Computed values

formula  symmetry  method  theoretical band-gap energy (incl. SOC) [eV]
InGaTe  P3m1, No. 156  HSE06  0.00